Simulation summary

According to r2SCAN, BaMg₂V₂O₈ (R3̄) (T/K = 300) has a percentage ratio of third-order to harmonic forces under classical thermal sampling of 15, a percent 4-phonon contribution to τ⁻¹ of heat-carrying phonons of 9 and a percentage contribution of tunneling to thermal conductivity of 12.